Computed values

With DFT-PBEsol, we obtain for monoclinic Cr-Pd-Au compound CrPd₃Au (C2/c, monoclinic) (remark: not the ground state) a cell volume V (Z = 4) of 296.8 Å³.
With SevenNet-0 (machine-learned potential), we obtain for tetragonal Mn-Fe-Ni compound Mn₂FeNi (P4/mmm, tetragonal) a conventional cell volume (Z = 2) of 94.60 Å³ and a volume per atom of 11.83 Å³.
With DFT-PBEsol, we obtain for Cu2Se (R-3m) a conventional cell volume (hexagonal axes, Z = 6) of 359.1 Å³.
Calculations on HfTiFe4 (F-43m) with DFT-r2SCAN (remark: doubtful) yield a unit cell volume of 333.5 Å³, a number of formula units Z of 4 and a volume per atom of 13.90 Å³.
Calculations on SmY2O4Cl (P4/mmm) with DFT-PBE yield a volume of the unit cell (8 atoms) of 141.1 Å³.
Calculations on trigonal SiGeSb (P3̄m1, trigonal) with DFT-r2SCAN yield a cell volume V of 184.4 Å³, a number of atoms in the cell of 6 and a volume per atom of 30.74 Å³.
With r²SCAN+U, we obtain for orthorhombic RbMnZrF₇ (rubidium manganese zirconium fluoride) (Cmcm, orthorhombic) a unit cell volume of 607.2 Å³ and a number of atoms in the cell of 40.
Calculations on IrRu3O8 (Cmmm) with DFT-PBEsol yield a unit cell volume of 250.7 Å³ and a number of formula units Z of 2.
Calculations on tetragonal Ca₂LaF₇ (calcium lanthanum fluoride) (I4/mmm, tetragonal) with DFT-HSE06 yield a unit-cell volume of 261.2 Å³ and a number of atoms in the cell of 20.
With DFT-PBEsol, we obtain for trigonal HfSn₂O₆ (hafnium tin oxide) (P3̄1m, trigonal) a cell volume (Z = 1) of 108.5 Å³.
With DFT-PBEsol, we obtain for Ag2MnGeTe4 (I-42m) (remark: not the ground state) a cell volume V (16 atoms) of 392.7 Å³ and a volume per atom of 24.54 Å³.
With EAM (force field), we obtain for tetragonal Ni-Au-Cu compound Ni₂AuCu₃ (P4/mmm, tetragonal) (remark: doubtful: it relaxed to a cell whose proportions differ from the given one's by over 8%) a volume of the conventional unit cell of 76.40 Å³ and a number of formula units Z of 1.
Calculations on hexagonal InZr₄C₂S (P6̄m2, hexagonal) with DFT (LDA) yield a unit cell volume (Z = 1) of 129.5 Å³.
With DFT-r2SCAN, we obtain for monoclinic Li₃CeU₂Se₆ (lithium cerium uranium selenide) (C2/m, monoclinic) a volume of the conventional unit cell (24 atoms) of 597.6 Å³.
With PET-OMat-S (machine-learned potential), we obtain for orthorhombic W-Ag compound WAg (Cmmm, orthorhombic) (remark: doubtful: it relaxed to a cell whose proportions differ from the given one's by over 8%) a unit cell volume of 67.22 Å³ and a number of formula units Z of 2.
Calculations on rhombohedral SnZn₂GeO₆ (R3, rhombohedral) with DFT-PBE yield a volume of the conventional unit cell (hexagonal axes) of 331.9 Å³ and a number of formula units Z of 3.
With r²SCAN+rVV10, we obtain for Ca2NiPd (Fm-3m) a cell volume V (Z = 4) of 324.8 Å³.
Calculations on orthorhombic Ru-Co-Ni compound RuCoNi₂ (Imm2, orthorhombic) with PET-OMat-S (machine-learned potential) yield a volume of the unit cell of 93.20 Å³ and a number of formula units Z of 2.
With DFT-HSE06, we obtain for cubic V-Ir-Al compound V₆IrAl (Pm3̄, cubic) a unit cell volume of 106.1 Å³ and a number of formula units Z of 1.
With MACE-MPA-0 (machine-learned potential), we obtain for tetragonal Mo-Ni-Zn compound MoNi₆Zn (P4/mmm, tetragonal) a unit cell volume (8 atoms) of 93.29 Å³.
With PET-OMAD-S (machine-learned potential), we obtain for Cu6Si (R-3m) a cell volume (hexagonal axes) of 241.2 Å³ and a number of formula units Z of 3.
Calculations on tetragonal Sc-Mg-Ga compound Sc₄Mg₃Ga (P4/mmm, tetragonal) with DFT-r2SCAN yield a volume of the conventional unit cell of 175.9 Å³ and a number of formula units Z of 1.
With DFT-PBEsol, we obtain for tetragonal Mg₂OS (I4̄2d, tetragonal) a conventional cell volume of 260.5 Å³, a number of formula units Z of 4 and a volume per atom of 16.28 Å³.
With r²SCAN+U, we obtain for monoclinic CaV₃O₈ (calcium vanadium oxide) (P2₁/m, monoclinic) a unit cell volume (Z = 2) of 301.4 Å³.
With r²SCAN+U, we obtain for tetragonal FeCuYBaO₅ (P4mm, tetragonal) a volume of the conventional unit cell of 115.8 Å³ and a number of formula units Z of 1.
Calculations on L21 GaNi₂Sc with PET-OMAD-S (machine-learned potential) yield a unit cell volume (16 atoms) of 211.7 Å³.
With PET-MAD-S 1.6 (machine-learned potential), we obtain for Ca12N4As3P (Pm) a unit cell volume (20 atoms) of 423.7 Å³ and a volume per atom of 21.18 Å³.
Calculations on tetragonal NaAu₂Cl₃ (sodium gold chloride) (I4/mmm, tetragonal) with DFT-HSE06 (remark: doubtful: it relaxed to a cell whose proportions differ from the given one's by over 8%) yield a unit cell volume (12 atoms) of 352.4 Å³.
With OFR2, we obtain for cubic Mn-Co-In compound MnCo₂In (Fm3̄m, cubic) a volume of the conventional unit cell of 205.2 Å³ and a number of atoms in the cell of 16.
With DFT-PBEsol, we obtain for AlBNSb (P3m1) a conventional cell volume (4 atoms) of 57.58 Å³.
Calculations on tetragonal Fe-Co-Ag compound Fe₂Co₃Ag₃ (P4mm, tetragonal) with DFT-r2SCAN yield a volume of the conventional unit cell (Z = 1) of 110.1 Å³.
With SCAN+rVV10, we obtain for rhombohedral Sn₂SeS₃ (R3̄m, rhombohedral) a volume of the conventional unit cell (hexagonal axes) of 874.6 Å³ and a number of formula units Z of 6.